First-principles data

Compound; Space group; Method; Result
orthorhombic HgZnAu2Ca3Sr3; Amm2; PET-OMAD-S (machine-learned potential); "volume of the conventional unit cell 598.2 Å³; number of formula units Z 2"
Sr-åkermanite (MgSr2Si2O7); -; DFT (r2SCAN); volume of the conventional unit cell (24 atoms) 331.2 Å³
rhombohedral SrLi2Ag2P2; R-3m; DFT (LDA); "volume of the conventional unit cell (hexagonal axes, 21 atoms) 365.9 Å³; volume per atom 17.42 Å³"
orthorhombic CdHg4Se4Te; Imm2; DFT (r2SCAN); "volume of the conventional unit cell 614.2 Å³; number of formula units Z 2"
monoclinic PSF3; P21/c; r2SCAN+D4; "volume of the conventional unit cell 362.4 Å³; number of atoms in the cell 20"
monoclinic Zn5SrSe6; C2/m; DFT (r2SCAN); volume of the conventional unit cell (24 atoms) 517.6 Å³
monoclinic WNb3S3Se4Te; Cm; DFT (LDA); "volume of the conventional unit cell 494.3 Å³; number of atoms in the cell 24"
tetragonal IrZrCa2Sr3; P4/nmm; DFT (PBEsol); "volume of the conventional unit cell 538.3 Å³; number of atoms in the cell 14; volume per atom 38.45 Å³"